First-principles data

Within GGA-PBEsol, sodium chromite (C2/m, #12) (-1.5% uniaxial strain along [001]) is found to have a longest distance from Cr to its first shell of neighbours of 2.003 Å and a mean transverse strain of 0.359 %.